Calculations on Mg2InSbTe2 in P3m1, #156 with r2SCAN+rVV10 yield a magnetic moment of 0.00 μB/atom.
With HSE06 hybrid DFT, we obtain for Ti2CoRhBi2 in Pm a calculated least direct gap of 1.04 eV, a calculated band gap with spin-orbit coupling of 0.89 eV and a calculated least direct gap with spin-orbit coupling of 0.99 eV.
With r2SCAN meta-GGA, we obtain for YFe3 in P63/mmc, #194 a states at the Fermi level per eV per atom of its element (Y 4d) of 0.28 and a states at the Fermi level per eV per atom of its element (Fe 3d) of 0.45.
Calculations on a fluorine substitutional on oxygen in tricalcium aluminate in I4/mmm, #139 (at (x, y, z) = (0, 0.5, 0.08), Wyckoff 8g) with r2SCAN with HSE06 band edges yield a transition level above valence band (+1/0) of 3.60 eV, a transition level below conduction band (+1/0) of 0.61 eV, a transition level above valence band (0/-1) of 3.97 eV and a transition level below conduction band (0/-1) of 0.23 eV.
With DFT (PBEsol), we obtain for YPd5Sn in P4/mmm, #123 a calculated band gap of 0.00 eV.
With r2SCAN meta-GGA, we obtain for La2Ni3IrAs4 in P-4m2, #115 a states at the Fermi level per eV per atom of its element (La 5d) of 0.29, a states at the Fermi level per eV per atom of its element (La 4f) of 0.072, a states at the Fermi level per eV per atom of its element (Ni 3d) of 0.40, a states at the Fermi level per eV per atom of its element (Ir 5d) of 0.47, a states at the Fermi level per eV per atom of its element (As 4s) of 0.021 and a states at the Fermi level per eV per atom of its element (As 4p) of 0.20.
Calculations on CsRb3Te2 in P-4m2, #115 with r2SCAN + spin-orbit coupling yield a valence spin splitting of 0.00 meV and a conduction spin splitting of 0.00 meV.
With r2SCAN+rVV10, we obtain for Ga–Ge–Se glass (10 at.% Ga, 15 at.% Ge and 75 at.% Se) (remark: a learned potential made the glass; this method failed its lab check; its conductivities tend to be low) a Allen-Feldman thermal conductivity at 300 K of 0.138 W/(m K) and a thermal diffusivity at 300 K of 0.105 mm²/s.
Calculations on V6W3Mo in P21/m, #11 with DFT (PBEsol) yield a formation energy of -0.07 eV/atom.
With r2SCAN meta-GGA, we obtain for Pd5Pt6Ga in Immm a states at Fermi level with spin-orbit coupling of 1.17 per eV per atom.
With MGGAC, we obtain for Yb2PdPtSb2 in P-4m2, #115 ((1+1) SL) a density of states within about 0.4 eV of the Fermi level of 0.663 states/eV per atom.
Calculations on Cs2TlHCl6 in I4mm, #107 with r2SCAN+rVV10 yield a mean Bader basin volume (Cs) of 37.8 Å³, a mean Bader basin volume (Tl) of 18.6 Å³, a mean Bader basin volume (H) of 4.0 Å³ and a mean Bader basin volume (Cl) of 31.8 Å³.
Calculations on FeNi2Rh in I-4m2 with r2SCAN meta-GGA yield a mean Bader charge (Fe) of 0.59 e, a mean Bader charge (Ni) of -0.02 e and a mean Bader charge (Rh) of -0.55 e.
Calculations on WC-type molybdenum phosphide with r2SCAN meta-GGA yield a lowest optical phonon at the zone centre (negative if imaginary) of 397.4 cm⁻¹, a resistivity from phonons at 300 K (in the basal plane) of 12.47 μΩ cm, a resistivity from phonons at 300 K (along c) of 9.164 μΩ cm, an electron-phonon coupling constant λ of 0.281 and an electrons' mean free path at 300 K of 10.63 nm.
With r2SCAN meta-GGA, we obtain for Al3NAs2 in I-4m2, #119 (under biaxial strain of +4.5% in the (001) plane, other dimensions fixed) a mean distance to the nearest neighbour of 2.286 Å, a shortest distance from As to its first shell of neighbours of 2.455 Å and a longest distance from As to its first shell of neighbours of 2.456 Å.
With r2SCAN+rVV10, we obtain for BaMn2Bi2 in I4/mmm, #139 a mean Bader charge (Ba) of 1.33 e, a mean Bader charge (Mn) of 0.61 e and a mean Bader charge (Bi) of -1.28 e.